First-principles data

Formula & Space group & System & Functional & Result \\
\hline
YBiO4 & P2/c & H interstitial defect & DD-RSH-CAM & (0/+1) CTL above the VBM 3.03 eV; (0/+1) CTL below the CBM 0.01 eV \\
BaIn2Se4 & Fddd & N at the Se position, Wyckoff site 32h, x = 0.0, y = 0.09, z = 0.25 & hybrid DFT (HSE06) & (-1/0) CTL above the VBM 0.97 eV; (-1/0) CTL below the CBM 1.70 eV \\